Calculated properties

## V2RhSi2 [P4/mbm]
r²SCAN results
unit cell volume: 131.2 Å³
number of atoms in the cell: 10

## Sr<sub>3</sub>PbO<sub>4</sub> [Amm2]
r2SCAN+rVV10 results
conventional cell volume (16 atoms): 274.7 Å³